tetragonal AgYTe2 in #122 was studied in DFT (LDA), where its cell volume equals 546.1 Å³ and its number of atoms in the cell equals 16.
monoclinic Pt7NiGeSi7 in #6 was studied in DFT-PBE, where its unit-cell volume (Z = 1) equals 243.1 Å³.
orthorhombic CaMgGeO4 in #62 was studied in DFT (r2SCAN), where its cell volume V equals 358.1 Å³ and its number of formula units Z equals 4.
hexagonal TlLuO2 in #194 was studied in DFT-PBE, where its unit cell volume (Z = 2) equals 132.6 Å³.
Within DFT-PBEsol, orthorhombic NbPdAu in #44 is found to have a volume of the unit cell of 95.94 Å³ and a number of atoms in the cell of 6.
tetragonal Li2GeF6 in #136 was studied in hybrid DFT (HSE06), where its unit cell volume (18 atoms) equals 186.5 Å³ and its volume per atom equals 10.36 Å³.
rhombohedral Fr5Pb2F9 in #155 was studied in DFT (r2SCAN), where its unit cell volume (hexagonal axes) equals 1316 Å³ and its number of atoms in the cell equals 48.
Zr5Se6Te4 in P-3m1 was studied in r2SCAN+rVV10, where its volume of the unit cell (15 atoms) equals 415.5 Å³.
trigonal La8Rh7 in #164 was studied in DFT (r2SCAN), where its volume of the conventional unit cell (15 atoms) equals 396.4 Å³.
Within r2SCAN+rVV10, AgGe3Te4 in Imm2 is found to have a unit cell volume (Z = 2) of 410.6 Å³.
Within r2SCAN+rVV10, tetragonal CsKI2 in #123 is found to have a unit cell volume of 203.3 Å³, a number of formula units Z of 1 and a volume per atom of 50.83 Å³.
Within DFT (r2SCAN), tetragonal YScIn2N4 in #99 is found to have a unit cell volume (Z = 1) of 103.1 Å³ and a volume per atom of 12.89 Å³.
B1 NpTe was studied in hybrid DFT (HSE06), where its volume of the conventional unit cell equals 242.7 Å³, its number of formula units Z equals 4 and its volume per atom equals 30.34 Å³.
hexagonal LiAgTe in #186 was studied in DFT-PBE, where its unit cell volume (Z = 2) equals 156.4 Å³ and its volume per atom equals 26.06 Å³.
Within DFT (r2SCAN), Nd3CoGaS7 in P63 is found to have a conventional cell volume (Z = 2) of 527.0 Å³ and a volume per atom of 21.96 Å³.
AgNiIn2 in P-6m2 was studied in HSE12, where its conventional cell volume (Z = 1) equals 73.55 Å³ and its volume per atom equals 18.39 Å³.